DFT results

At the PBEsol level, hexagonal ZrTiAl (P6$_3$/mmc) shows a ΔE$_f$ of -0.3 eV/atom.